First-principles data

AM05 run on Mg2TiCd (space group P4/mmm) (remark: not the ground state; doubtful) finished: E_form = 0.05 eV/atom
r²SCAN run on ZrO2 (space group P42/nmc) finished: E_form = -3.71 eV/atom [experiment: ZrO2 (monoclinic, P21/c): formation enthalpy = -261.5 kcal/mol, or -3.78 eV/atom (298 K)]
r2SCAN+rVV10 run on BiCuNi2O4 (space group P21/m), no spin finished: E_form = -0.96 eV/atom
r²SCAN run on TiSi (space group Cmcm) finished: E_form = -0.79 eV/atom [experiment: TiSi (Pnma): formation enthalpy = -39.2 kcal/mol, or -0.85 eV/atom (298 K)]
r²SCAN run on three-layer Aurivillius La2Bi2Ti3O12 finished: E_form = -2.99 eV/atom
r2SCAN-L run on TeSe (space group P1) (remark: doubtful: it relaxed to a cell whose proportions differ from the given one's by over 8%) finished: E_form = -0.01 eV/atom
r2SCAN+rVV10 run on Ce3TcI3 (space group P2_1/m) finished: E_form = -1.05 eV/atom
r²SCAN run on LiAsSe2 (space group P1) finished: E_form = -0.63 eV/atom